{"formula": "Zn3PdCa3", "sg": "C2/m", "xc": "r2SCAN", "mean Bader atomic volume of calcium [Å3]": 16.1, "mean Bader atomic volume of palladium [Å3]": 28.3, "mean Bader atomic volume of zinc [Å3]": 29.5}
{"formula": "Al13Mn4Si4", "sg": "F-43m", "xc": "r2SCAN + SOC", "total spin magnetisation (μ₀M_spin) [T]": 0.06}
{"formula": "AgCdScBr6", "sg": "P-31c", "xc": "r2SCAN+rVV10", "energy offset between the first and second valence bands [eV]": 0.00}
{"formula": "CaHf4S8", "sg": "R-3m", "xc": "r2SCAN", "G [GPa]": 34.2, "Young's modulus [GPa]": 82.8, "transverse contraction ratio": 0.21, "ρ [g/cc]": 5.58, "incompressibility K [GPa]": 41.6, "A^U": 1.7}
{"formula": "GaPt4La2As3", "sg": "P-4m2", "xc": "r2SCAN", "average QTAIM charge of La [e]": 1.66, "average QTAIM charge of Pt [e]": -0.88, "average QTAIM charge of Ga [e]": 0.49, "average QTAIM charge of As [e]": -0.10}
{"formula": "W2MoHfO10", "sg": "Cm", "xc": "r2SCAN", "average of the 5 shortest interatomic distances from the Mo site [Å]": 1.937}
{"formula": "FeSi-type RuSi", "sg": "P213", "xc": "r2SCAN", "dE_g/dT at 300 K [meV/K]": -0.25, "energy gap shift due to zero-point motion [meV]": -72, "band gap renormalization at 300 K [meV]": -120, "thermal shift of the energy gap on going from 0 to 300 K [meV]": -48, "average electronic dielectric constant": 34.50}
{"formula": "PdAu3Al", "sg": "C2/m", "xc": "r2SCAN", "lattice parameter along the a axis [Å]": 12.04, "b [Å]": 2.939, "cell length c [Å]": 9.366}
{"formula": "bixbyite Dy2O3", "case": "Mg on the Dy site (Mg_{Dy}), Wyckoff position 8a (0, 0, 0)", "xc": "r2SCAN with HSE06 band edges", "remark": "further charges may be stable", "photoluminescence linewidth at 300 K for recombination of a conduction-band electron with the defect in charge state 0 [eV]": 0.67}
{"formula": "C7H6ClN3", "sg": "P2_1/c", "xc": "r2SCAN+rVV10", "minimum carbon–hydrogen bond distance d_min [Å]": 1.08, "dNN(N–N) [Å]": 1.29, "minimum carbon–nitrogen bond distance d_min [Å]": 1.36, "minimum carbon–chlorine bond distance d_min [Å]": 1.82}
{"formula": "Hg2Cd5S6Se", "sg": "Imm2", "case": "+2% uniaxial deformation along [100]", "xc": "r2SCAN", "strain energy [meV atom⁻¹]": 1.463, "stress along the uniaxial loading direction (positive for tension) [GPa]": 0.900}
{"formula": "NbScS4", "sg": "C2/m", "case": "conduction electrons", "xc": "HSE06 + SOC", "largest ratio of power factor to scattering time at 300 K [×10¹⁰ W/(m K² s)]": 9.4, "largest ratio of power factor to scattering time at 600 K [×10¹⁰ W/(m K² s)]": 28, "largest ratio of power factor to scattering time at 900 K [×10¹⁰ W/(m K² s)]": 45}
{"formula": "Al3CuMg", "sg": "P2_1/m", "xc": "r2SCAN", "Cu NQCC (absolute value) [MHz]": 8.86, "Cu NQR frequency ν_NQR (highest line) [MHz]": 5.10}
{"formula": "MoCrSr4O8", "sg": "C2/m", "case": "T = 300 K", "xc": "r2SCAN+U", "cubic-to-harmonic force ratio in percent at classical thermal displacements": 15, "four-phonon share of heat-carrying phonon scattering in per cent": 10, "wave-like tunneling share of κL in percent": 8}
{"formula": "AlFeCuO4", "sg": "P2_1", "case": "T = 300 K", "xc": "r2SCAN+U", "grain-interior phonon thermal conductivity parallel to a at 100 nm grain size [W/m-K]": 4.9, "phonon thermal conductivity in the b direction inside one 100 nm grain [W/m-K]": 4.0, "intragranular κ_lat along the c axis (grain size 100 nm) [W/m-K]": 3.8}
{"formula": "Au2MnGeS4", "sg": "I-4", "xc": "r2SCAN", "enthalpy of formation [eV/atom]": -0.34}